Simulation summary

With DFT (r2SCAN), we obtain for Tl2TiW3O12 in #166 a volume of the conventional unit cell (hexagonal axes) of 805.1 Å³ and a number of formula units Z of 3.

Calculations on rock-salt GeSe in #225 with r²SCAN+rVV10 yield a volume of the conventional unit cell (Z = 4) of 173.6 Å³.

With RPBE, we obtain for MoSi2-type Hf2Cu in #139 a volume of the conventional unit cell of 116.0 Å³ and a number of atoms in the cell of 6.

With r²SCAN+rVV10, we obtain for Tl2CdGeTe4 in #121 a volume of the conventional unit cell of 506.2 Å³ and a number of atoms in the cell of 16.

Calculations on BaTa2O6 in #162 with DFT (r2SCAN) yield a volume of the conventional unit cell (Z = 1) of 140.8 Å³.

With r²SCAN+rVV10, we obtain for Tl4Y7UCl28 in P1 a volume of the conventional unit cell of 1080 Å³ and a number of formula units Z of 1.

With MACE-MPA-0 (machine-learned potential), we obtain for CsRbInGaO4 in I-4 a volume of the conventional unit cell of 311.8 Å³ and a number of formula units Z of 2.

Calculations on BaMgO2 in Cmcm with DFT (r2SCAN) yield a volume of the conventional unit cell (16 atoms) of 251.8 Å³.

Calculations on InBNSb in #160 with DFT (PBEsol) yield a volume of the conventional unit cell (hexagonal axes, Z = 3) of 205.0 Å³ and a volume per atom of 17.08 Å³.

Calculations on Pt3Cd in #221 with vdW-DF2 yield a volume of the conventional unit cell (Z = 1) of 73.44 Å³ and a volume per atom of 18.36 Å³.

With DFT (PBEsol), we obtain for VPdNi2Ge2 in #99 a volume of the conventional unit cell of 78.73 Å³, a number of atoms in the cell of 6 and a volume per atom of 13.12 Å³.

Calculations on TiMo2NbSi4 in #25 with DFT (r2SCAN) yield a volume of the conventional unit cell of 119.2 Å³ and a number of atoms in the cell of 8.

Calculations on BaSr4Sc in #38 with hybrid DFT (HSE06) yield a volume of the conventional unit cell of 607.8 Å³ and a number of atoms in the cell of 12.

With hybrid DFT (HSE06), we obtain for In2GaP2As in #119 a volume of the conventional unit cell of 296.3 Å³ and a number of atoms in the cell of 12.

Calculations on CsCdBi in P4/nmm with r²SCAN+rVV10 yield a volume of the conventional unit cell of 227.2 Å³ and a number of atoms in the cell of 6.

With SevenNet-0 (machine-learned potential), we obtain for ScTiMn4 in #216 a volume of the conventional unit cell (24 atoms) of 320.7 Å³.

With DFT (PBEsol), we obtain for FrAg2CuTeS in #8 a volume of the conventional unit cell of 397.1 Å³ and a number of formula units Z of 2.

With MACE-MPA-0 (machine-learned potential), we obtain for In3Ga3P2As4 in #21 a volume of the conventional unit cell of 616.7 Å³ and a number of formula units Z of 2.

With DFT (r2SCAN), we obtain for rock-salt TiN in Fm-3m a volume of the conventional unit cell (8 atoms) of 75.84 Å³ and a volume per atom of 9.480 Å³.

Calculations on IrCuAl2 in #186 with hybrid DFT (HSE06) yield a volume of the conventional unit cell of 116.8 Å³ and a number of atoms in the cell of 8.

Calculations on Sb3GaN4 in #156 with DFT (r2SCAN) yield a volume of the conventional unit cell of 151.9 Å³ and a number of formula units Z of 1.

Calculations on SnMo3S3 in #176 with r²SCAN+rVV10 yield a volume of the conventional unit cell (Z = 2) of 258.3 Å³.

With DFT (PBEsol), we obtain for InSe in Pnnm a volume of the conventional unit cell (8 atoms) of 204.2 Å³.

With HISS+SOC, we obtain for NaBiOTe in #129 a volume of the conventional unit cell of 177.5 Å³ and a number of formula units Z of 2.